S_Si substitutional impurity at the CoSi₂(111)∥Si(111) interface, type-B orientation, 1.95×10¹⁴/cm² | DFT-r2SCAN (remark: a lone dopant may differ; an idealized interface; this method failed its lab check) | shift of the electron barrier (doped less clean) -0.26 eV
Ga in place of Si at the interface of TiSi(010) on Si(110), 0.8×10¹⁴ per cm² | DFT-r2SCAN (remark: an idealized interface; this method failed its lab check) | shift of the electron barrier (doped less clean) 0.05 eV